1. MgCd2Cu3O6 in P3m1, no. 156: DFT-PBE net moment 0.23 μB/formula unit
2. RbAgMgI4 in I222, no. 23: r²SCAN+rVV10 net moment 0.00 μB/formula unit
3. MnFe2ZnN in P4/mmm: HSEsol (remark: another spin order may be lower) net moment 8.54 μB/formula unit
4. Cs2TlSbI6 in R-3, no. 148: r²SCAN+rVV10 net moment 0.00 μB/formula unit
5. Cu2O in Pn-3m: r²SCAN+rVV10 net moment 0.00 μB/formula unit
6. CoFe3PdNi3 in Imm2, no. 44: rev-vdW-DF2 (remark: another spin order may be lower) net moment 12.00 μB/formula unit
7. Mg2MnCu3 in R-3m, no. 166: DFT-r2SCAN net moment 0.00 μB/formula unit
8. LuBi7V24O72 in C2: DFT-r2SCAN net moment 0.00 μB/formula unit
9. HfMnGe in Pnma, no. 62: DFT-r2SCAN net moment 0.00 μB/formula unit
10. hP12-WB2 in P6_3/mmc, no. 194: DFT-r2SCAN net moment 0.00 μB/formula unit
11. Mn(H2SO4)2(HSO4)2 in P21/c: r²SCAN+U+rVV10 net moment 5.00 μB/formula unit
12. Ti3NbRu3Co in P4mm, no. 99: BLYP (remark: doubtful: the run may have ended in a false, metastable or unconverged electronic or spin state) net moment 0.00 μB/formula unit
13. Ca2AuSb in Cmcm: r²SCAN+rVV10 net moment 0.00 μB/formula unit
14. VZnSe2 in P-4m2, no. 115: MS-B86bl net moment 0.00 μB/formula unit
15. LaPd6Si3 in P2_1/m, no. 11: DFT-r2SCAN net moment 0.00 μB/formula unit
16. Y4RhAl12 in Im-3m, no. 229: DFT-r2SCAN net moment 0.00 μB/formula unit